Calculated properties

compound, space group, system, theory, remark, result, lab value
Si3H3OBr7·H2O, "P1, #1", -, r2SCAN+D4, -, static dielectric constant 3.6, -
La5Cu4P4O4Cl2, "I4/mmm, #139", -, r²SCAN, -, formation energy -2.18 eV/atom, -
Rb2TeBr2Cl4, "I4/m, #87", -, r2SCAN+rVV10, -, net magnetic moment 0.00 μB/atom, -
Sc3Ru2, P63/m, -, PET-MAD-S 1.6 (machine-learned potential), -, shear modulus (Hill average) 29.22 GPa; Young's modulus (Hill average) 80.07 GPa; elastic constant C11 126.9 GPa; elastic constant C12 82.77 GPa; elastic constant C13 78.49 GPa; elastic constant C33 210.8 GPa, -
lithium rhenate(VII), "Cmcm, #63", -, r2SCAN+rVV10, -, density 5.58 g/cm³; energy above competing phases -135 meV/atom; cohesive energy 5.50 eV/atom, LiReO4 (phase not stated): density = 4.61 g/cm³
CaNbO3(OH), Pca21, -, "r2SCAN, of the electrons alone, at long wavelengths", -, refractive index 2.026; birefringence 0.116, -
ZrTe, P-6m2, -, PBEsol, -, elastic constant C44 114.5 GPa; Poisson's ratio (Hill average) 0.251; longitudinal speed of sound in a polycrystal 4.931 km/s; transverse speed of sound in a polycrystal 2.844 km/s; elastic Debye temperature 329.0 K, -
SrGaGeH, P3m1, +0.5% biaxial strain in the (0001) plane, PBE, -, theoretical smallest direct gap 0.416 eV, -
Sr5Cu6ThO12, "C2/m, #12", -, r2SCAN+rVV10, -, volume 13.1 Å³/atom, -
Ge2TeI2, "R3m, #160", -, vdW-DF-cx, -, volume 31.5 Å³/atom, -
TaGa3, "Pm-3m, #221", -, PBEsol, -, lowest optical phonon at the zone centre (negative if imaginary) 98.19 cm⁻¹, -
(110) TiNb surface, "I41/amd, #141", thickness t = 4.6 Å, PBEsol, -, density of states within about 0.2 eV of the Fermi level 1.407 states/eV per atom, -
ordered Cd0.25Mg0.75O, "P-4m2, #115", "point defect Cu_Mg (site 2 of 2), 1-in-12 replacement", PBEsol, -, substitution energy 4.87 eV, -
LiHo(CN2)2, "C2/m, #12", -, r2SCAN+rVV10, 4f moments left out, net magnetic moment 0.00 μB/atom, -
TiVSi2, "Pmmm, #47", "point defect W_V, 12.5% W doping", r²SCAN, -, lattice constant a 3.436 Å; lattice constant b 3.754 Å; lattice constant c 4.239 Å; mean distance from the doped site to its 12 nearest neighbours 2.734 Å; change in volume per atom 0.814 %, -
HfZr2N3, I4/mmm, -, r²SCAN, -, density 9.36 g/cm³; cohesive energy 7.28 eV/atom; states at Fermi level 0.31 per eV per atom, -
KVO3, Pnma, -, r²SCAN, -, density 2.88 g/cm³; energy above competing phases 20 meV/atom; cohesive energy 5.33 eV/atom, "KVO3 (orthorhombic, Pbcm): density = 2.9 g/cm³ (directly measured)"
orthorhombic lanthanum indium oxide, -, -, PBE, -, theoretical widest gap near the Fermi level 2.719 eV; theoretical gap between filled and empty levels 2.719 eV, -
Sn4Ge3, C2/m, -, PBE, -, lattice constant a 13.49 Å; lattice constant b 4.368 Å; lattice constant c 6.744 Å; density 6.444 g/cm³; mean distance to the nearest neighbour 2.929 Å; β of the conventional cell 116.0 °, -
ordered ZnS0.8Se0.2, "R3m, #160", "point defect Cl_S (site 2 of 4), 25% Cl doping", PBE, doubtful, net spin moment of the cell 0.154 μB; largest spin moment on one atom 0.110 μB, -
yttrium monochloride, "R-3m, #166", "isolated sheet, number of layers: 1", r2SCAN+D3(BJ), -, cleavage energy 0.22 J/m2, -
BaAcGaO4, "I4mm, #107", "point defect V_O (q = 0), at the O-rich extreme", r²SCAN, -, formation energy 5.50 eV, -
white tin (elemental tin), -, under biaxial strain of -1% in the (001) plane, PBEsol, -, "density of states within about 0.2 eV of the Fermi level 0.457 states/eV per atom; mean Fermi velocity 12.97 10⁵ m/s; Drude plasma energy (mean over directions) 9.146 eV; Drude plasma energy (in the basal plane) 9.429 eV; Drude plasma energy (along c) 8.553 eV; resistivity times mean free path, ρλ (mean over directions) 8.271 10⁻¹⁶ Ω m²", -
Mg5I2O12, "R-3, #148", -, r²SCAN, -, density 4.68 g/cm³; energy above competing phases -46 meV/atom; cohesive energy 4.14 eV/atom, -